We ran PBE on the zirconium tungsten silicide ZrWSi₂ (Pmmm, orthorhombic) and found that its unit cell volume (4 atoms) is 64.64 Å³.

We ran r2SCAN on MgTeO4 (P21/c) and found that its cell volume V is 133.8 Å³, its number of atoms in the cell is 12 and its volume per atom is 11.15 Å³.

When LiRhTl2 (Fm-3m) is calculated with r2SCAN, the unit cell volume is 294.9 Å³, the number of atoms in the cell is 16 and the volume per atom is 18.43 Å³.

When Ga2NAs (P-4m2) is calculated with PBEsol, the unit-cell volume (4 atoms) is 65.51 Å³.

We ran r2SCAN on the strontium calcium hydride Sr₂CaH₆ (P6̄2m, hexagonal) and found that its unit cell volume (Z = 1) is 122.0 Å³.

When MgZnBr4 (Cmmm) is calculated with SevenNet-0 (machine-learned potential), the volume of the unit cell (12 atoms) is 345.7 Å³.

When the barium copper zinc oxide Ba₉Cu₂Zn₄O₁₄ (C2/m, monoclinic) is calculated with HSE06, the cell volume (58 atoms) is 1034 Å³.

We ran PBEsol on Ge₄S₂SeTe (C2/m, monoclinic) and found that its unit cell volume is 339.6 Å³, its number of formula units Z is 2 and its volume per atom is 21.23 Å³.

When TiCuGa2 (Cmcm) is calculated with PBEsol, the cell volume V (16 atoms) is 231.4 Å³ and the volume per atom is 14.46 Å³.

We ran AM05+SOC on delta-TaN (Fm3̄m, cubic) and found that its unit cell volume (Z = 4) is 83.68 Å³.

We ran mBEEF on V₆CO₂ (P3̄1m, trigonal) and found that its unit cell volume is 95.63 Å³ and its number of formula units Z is 1.

When the Ti-Ir-Cu compound TiIr₄Cu (F4̄3m, cubic) is calculated with r2SCAN, the cell volume V is 372.7 Å³ and the number of formula units Z is 4.

We ran PET-OMAD-S (machine-learned potential) on the tin antimonide SnSb (P6₃/mmc, hexagonal) and found that its unit-cell volume is 113.9 Å³ and its number of formula units Z is 2.

When the scandium aluminum nitride Sc₄AlN₅ (Immm, orthorhombic) is calculated with PBEsol, the volume of the conventional unit cell is 212.7 Å³ and the number of formula units Z is 2.

When the hafnium antimonide HfSb₂ (P4/nmm, tetragonal) is calculated with r2SCAN, the conventional cell volume (6 atoms) is 145.4 Å³.

When the beryllium cadmium oxide BeCdO₂ (I4̄2d, tetragonal) is calculated with r2SCAN+D3(BJ)-ATM, the conventional cell volume is 164.3 Å³ and the number of formula units Z is 4.